Computed values

We ran r2SCAN shifted to the HSE06 gap on F5K3OTi (space group Cm) and found that its n_∞ is 1.50, its clamped-ion dielectric permittivity ε(∞) is 2.26, its refractive index at 589 nm is 1.52, its birefringence in the long-wavelength limit is 0.122, its optical birefringence at 589 nm is 0.132 and its Abbe number is 56.
We ran r2SCAN+U shifted to the HSE06 gap on BaCo3O14P4 (space group P21/c) and found that its n_∞ is 1.70, its clamped-ion dielectric permittivity ε(∞) is 2.87, its refractive index at 589 nm is 1.71, its birefringence in the long-wavelength limit is 0.026, its optical birefringence at 589 nm is 0.028 and its Abbe number is 64.
We ran r2SCAN+rVV10 shifted to the HSE06 gap on AlInSe3 (space group C2/m) and found that its n_∞ is 2.67, its clamped-ion dielectric permittivity ε(∞) is 7.12, its refractive index at 589 nm is 3.19, its birefringence in the long-wavelength limit is 0.269, its optical birefringence at 589 nm is 0.594 and its direct absorption edge (α = 1 μm⁻¹) is 1.88 eV.
We ran r2SCAN shifted to the HSE06 gap on Ca7N6Si (space group Pbcn) and found that its n_∞ is 2.28, its clamped-ion dielectric permittivity ε(∞) is 5.20, its refractive index at 589 nm is 2.41, its birefringence in the long-wavelength limit is 0.019, its optical birefringence at 589 nm is 0.029 and its Abbe number is 13.
When InNiO6Sr3 (space group P21/c) is calculated with r2SCAN+U shifted to the HSE06 gap, the n_∞ is 2.04, the clamped-ion dielectric permittivity ε(∞) is 4.15, the refractive index at 589 nm is 2.15, the birefringence in the long-wavelength limit is 0.106, the optical birefringence at 589 nm is 0.138 and the direct absorption edge (α = 1 μm⁻¹) is 2.50 eV.
We ran r2SCAN+rVV10 shifted to the HSE06 gap on C16H13FO3S (space group P-1) and found that its n_∞ is 1.78, its clamped-ion dielectric permittivity ε(∞) is 3.18, its refractive index at 589 nm is 1.83, its birefringence in the long-wavelength limit is 0.252, its optical birefringence at 589 nm is 0.288 and its Abbe number is 21.
We ran r2SCAN+rVV10 shifted to the HSE06 gap on C18H12N4O4 (space group P-1) and found that its n_∞ is 1.87, its clamped-ion dielectric permittivity ε(∞) is 3.49, its refractive index at 589 nm is 1.93, its birefringence in the long-wavelength limit is 0.626, its optical birefringence at 589 nm is 0.716 and its Abbe number is 17.
When CeCuLiP2 (space group P3m1) is calculated with r2SCAN shifted to the HSE06 gap, the n_∞ is 3.90, the clamped-ion dielectric permittivity ε(∞) is 15.2, the refractive index at 589 nm is 4.89, the birefringence in the long-wavelength limit is 0.110, the optical birefringence at 589 nm is 0.416 and the direct absorption edge (α = 1 μm⁻¹) is 1.50 eV.
We ran r2SCAN+rVV10 shifted to the HSE06 gap on In2S5Sn (space group P1) and found that its n_∞ is 2.33, its clamped-ion dielectric permittivity ε(∞) is 5.41, its refractive index at 589 nm is 2.49, its birefringence in the long-wavelength limit is 0.233, its optical birefringence at 589 nm is 0.265 and its direct absorption edge (α = 1 μm⁻¹) is 2.50 eV.
We ran r2SCAN+rVV10 shifted to the HSE06 gap on Ag2Br6NaY (space group R3) and found that its n_∞ is 1.94, its clamped-ion dielectric permittivity ε(∞) is 3.76, its refractive index at 589 nm is 1.99, its birefringence in the long-wavelength limit is 0.003, its optical birefringence at 589 nm is 0.004 and its Abbe number is 24.
When AgO7S2 (space group P-1) is calculated with r2SCAN shifted to the HSE06 gap, the n_∞ is 2.04, the clamped-ion dielectric permittivity ε(∞) is 4.14, the refractive index at 589 nm is 3.25, the birefringence in the long-wavelength limit is 0.828, the optical birefringence at 589 nm is 2.355 and the direct absorption edge (α = 1 μm⁻¹) is 1.99 eV.
When NaCa2ScBr8 (space group P2/m) is calculated with r2SCAN+rVV10 shifted to the HSE06 gap, the n_∞ is 1.83, the clamped-ion dielectric permittivity ε(∞) is 3.34, the refractive index at 589 nm is 1.87, the birefringence in the long-wavelength limit is 0.030, the optical birefringence at 589 nm is 0.034 and the Abbe number is 25.